Calculated properties

1. As1 C2 Nb4 Sn1 (P-6m2): PET-OMAD, quasi-harmonic to first order (on a structure that the potential relaxed and DFT didn't) mean linear thermal expansion at 300 K by a learned potential 7.2 10⁻⁶/K, thermal expansion along a at 300 K by a learned potential 4.3 10⁻⁶/K, thermal expansion along b at 300 K by a learned potential 4.3 10⁻⁶/K, thermal expansion along c at 300 K by a learned potential 12.9 10⁻⁶/K
2. cubic perovskite CsCdF3, (001) biaxial strain, ε = +1%: LDA energy relative to the unstrained cell 1.672 meV/atom, mean in-plane stress, positive in tension 1.572 GPa